Simulation summary

r²SCAN with spin–orbit coupling run on In2SeS (P3m1) finished: r2SCAN gap with the coupling = 0.78 eV
r²SCAN with spin–orbit coupling run on CdLuRbSe3 (Cmcm) finished: r2SCAN gap with the coupling = 2.50 eV
r²SCAN with spin–orbit coupling run on CsAsO3 (P21/c) finished: r2SCAN gap with the coupling = 4.37 eV
r²SCAN with spin–orbit coupling run on Cd2Rb2Si2O7 (P-31m) finished: r2SCAN gap with the coupling = 3.20 eV
r²SCAN with spin–orbit coupling run on C7H4O2SZn (C2/c) finished: r2SCAN gap with the coupling = 2.95 eV
r²SCAN with spin–orbit coupling run on LaTeF (P63/mmc) finished: r2SCAN gap with the coupling = 1.01 eV
r²SCAN with spin–orbit coupling run on AlAgP2O7 (P21/c) finished: r2SCAN gap with the coupling = 3.85 eV
r²SCAN with spin–orbit coupling run on zirconium sesquioxide (Zr2O3) (Pnma) finished: r2SCAN gap with the coupling = 0.32 eV
r²SCAN with spin–orbit coupling run on CaAs3F15 (P212121) finished: r2SCAN gap with the coupling = 6.12 eV
r²SCAN with spin–orbit coupling run on NaN3H8 (C2221) finished: r2SCAN gap with the coupling = 3.10 eV